{"compound": "NiPd4Ag", "space_group": "P4/mmm", "method": "r2SCAN", "product of resistivity and electron mean free path along the least favourable axis [×10⁻¹⁶ Ω m²]": 14.1, "spin polarisation of the current [%]": 19}
{"compound": "Ti2RuIr", "space_group": "P4/mmm", "method": "r2SCAN", "product of resistivity and electron mean free path along the least favourable axis [×10⁻¹⁶ Ω m²]": 13.1}
{"compound": "LaY2Rh3", "space_group": "P-3m1", "method": "r2SCAN", "product of resistivity and electron mean free path along the least favourable axis [×10⁻¹⁶ Ω m²]": 17.8}